Task: estimate the PET-OMat-S (machine-learned potential) result for rhombohedral Y2ScAlN4 in No. 166.
Answer: volume of the conventional unit cell (hexagonal axes, 24 atoms) 296.1 Å³